Calculated properties

* I4/mmm In(001)/P4₂/mnm SnO₂(110) interface: r2SCAN+rVV10 (remark: this method failed a lab check: work of separation) interfacial work of separation 1.28 J/m²
* Fd3̄m Ge(110)/I4̄2d MgSiAs₂(110) interface, coincidence cell 3: r2SCAN+rVV10 interfacial work of separation 1.46 J/m², shortest cross-interface distance d_min 2.39 Å, interface dipole barrier 0.13 eV
* Cmcm Ta₃N₅(110)/P6₃mc AlN(112̄0) interface: r2SCAN+rVV10 interfacial work of separation 2.04 J/m², shortest film–substrate distance 1.86 Å, potential step due to the interface dipole -0.18 eV
* Fm-3m HfC(100) on Fm-3m TiN(100), fit 2: r2SCAN+rVV10 interfacial work of separation 1.17 J/m², shortest film–substrate distance 2.10 Å, contact potential difference 1.34 eV
* P4/mmm BaNb4O6(100) on Pnnm FeP2(101): r2SCAN+rVV10 (remark: this method failed a lab check: work of separation) interfacial work of separation 3.19 J/m²
* P-4m2 Si3Ge(112) [diamond structure (110)] on I-42d CuInS2(110): r2SCAN+rVV10 interfacial work of separation 2.04 J/m², shortest film–substrate distance 2.23 Å, potential step due to the interface dipole 0.151 eV
* P2₁/m MoTe₂(001)/I4/mmm Na₂HgO₂(001) interface: r2SCAN+rVV10 (remark: this method failed a lab check: work of separation) interfacial work of separation 0.30 J/m²
* Pmmn CuTe(001)/Pbam Ca₂SnO₄(010) interface: r2SCAN+rVV10 (remark: this method failed a lab check: work of separation) interfacial work of separation 0.432 J/m²